DFT results

At the r2SCAN + spin-orbit coupling level, BaPb₂O₂Te in P2₁/m, no. 11 shows a valence spin splitting of 0.00 meV, a valence spin splitting coefficient α of 0.00 eV Å, a conduction spin splitting of 0.00 meV and a conduction spin splitting coefficient α of 0.00 eV Å.

At the r2SCAN + spin-orbit coupling level, Sc4O4Se3 in Amm2 shows a valence spin splitting of 0.00 meV and a conduction spin splitting of 0.00 meV.